Calculated properties

Q: What does MACE-MPA-0+D3(BJ) (machine-learned potential) give for YIn4N5 (No. 71)?
A: The unit cell volume is 262.3 Å³ and the number of formula units Z is 2.

Task: estimate the PET-OMat-S (machine-learned potential) result for Cu3Al5 (No. 25).
Answer: unit cell volume 114.4 Å³ and number of atoms in the cell 8

Q: What does r2SCAN+U+rVV10 give for CsW2Mo2Cl13 (No. 5)?
A: The unit cell volume is 929.2 Å³ and the number of formula units Z is 2.

Task: estimate the rev-vdW-DF2 result for 1T-PtSe2 (No. 164).
Answer: unit cell volume 61.71 Å³, number of formula units Z 1 and volume per atom 20.57 Å³

Task: estimate the r2SCAN meta-GGA result for Al2In2NPAs2 (No. 38).
Answer: unit cell volume 338.4 Å³, number of atoms in the cell 16 and volume per atom 21.15 Å³

Task: estimate the r2SCAN meta-GGA result for La2Nb2N3 (No. 12).
Answer: unit cell volume (Z = 2) 230.3 Å³

Q: What does r2SCAN meta-GGA give for α-Ti?
A: The unit cell volume is 34.60 Å³ and the number of atoms in the cell is 2.

Q: What does PBE+D3(BJ) give for Ga4TeSe3 (No. 8)?
A: The unit cell volume (32 atoms) is 827.8 Å³.

Task: estimate the r2SCAN meta-GGA result for Fe7Al2 (No. 164).
Answer: unit cell volume 108.1 Å³ and number of atoms in the cell 9

Task: estimate the r2SCAN meta-GGA result for CaY2S4 (Fd-3m).
Answer: unit cell volume (Z = 8) 1514 Å³ and volume per atom 27.03 Å³

Task: estimate the r2SCAN+D4 result for AsP (No. 164).
Answer: unit cell volume (4 atoms) 93.98 Å³

Q: What does r2SCAN+U give for WMoI2Br4 (No. 12)?
A: The unit cell volume is 573.4 Å³, the number of formula units Z is 2 and the volume per atom is 35.84 Å³.